Calculated properties

| compound | space group | theory | result |
|---|---|---|---|
| Fe-Pt-Pd compound FePt3Pd3 | Cm | PET-OMat-S (machine-learned potential) | volume of the conventional unit cell (Z = 2) 206.0 Å³; volume per atom 14.71 Å³ |
| scandium tin oxide (Sc6Sn2O) | P-3m1 | PBEsol | unit-cell volume (Z = 1) 173.2 Å³; volume per atom 19.24 Å³ |